crystal, symmetry, functional, result
tetragonal Mg2Pb2SeTe3, No. 115, LDA, cell volume V (8 atoms) 293.6 Å³
tetragonal ScLi2Sb, No. 123, PBEsol, cell volume (4 atoms) 77.85 Å³
rhombohedral RbAuF2, No. 166, r²SCAN, "conventional cell volume (hexagonal axes, Z = 3) 310.0 Å³"
tetragonal Zr2Cu2Ga3, No. 139, r²SCAN, conventional cell volume 227.4 Å³; number of formula units Z 2; volume per atom 16.24 Å³